Y6AsS5 (space group C2/m) / HISS / conventional cell volume: 514.1 Å³ / number of atoms in the cell: 24 / volume per atom: 21.42 Å³